Calculated properties

RbPb₂NpCl₈ [P2/m]
functional: r2SCAN+U
magnitude of the Np spin magnetic moment with spin-orbit coupling: 3.57 μB
net spin magnetic moment including spin–orbit interaction: 3.88 μB per formula unit